DFT results

trigonal ThInRbBr$_6$ in #163 was studied in r2SCAN+rVV10 shifted to the HSE06 gap, where its refractive index for 589 nm light polarised normal to the c axis equals 1.89 and its refractive index n in the crystallographic c direction at λ = 589 nm equals 1.81.
Within r2SCAN+rVV10 shifted to the HSE06 gap, LaO(NO3) in Pcca is found to have a n$_a$(589 nm) of 1.85, a n$_b$(589 nm) of 1.99 and a refractive index n in the crystallographic c direction at λ = 589 nm of 1.86.